{"formula": "Li2Mn3CuP3", "sg": "Pmmn, no. 59", "xc": "DFT-r2SCAN", "unit cell volume (18 atoms) [Å³]": 279.4, "volume per atom [Å³]": 15.52}
{"formula": "In2GaAlS6", "sg": "P-6m2", "xc": "DFT-PBE", "unit cell volume [Å³]": 215.8, "number of atoms in the cell": 10}